ScZrSnC (P-3m1); r2SCAN meta-GGA; magnitude of CQ(Zr) 11.8 MHz; highest pure quadrupole resonance frequency of zirconium 3.55 MHz; EFG Vzz (Sn) -34.0 ×10²¹ V/m²; Sn quadrupolar asymmetry parameter ηQ 0.00
tetragonal TmCu2Ge2 (I4/mmm, No. 139); r2SCAN meta-GGA; magnitude of CQ(Ge) 24.3 MHz; highest pure quadrupole resonance frequency of germanium 4.05 MHz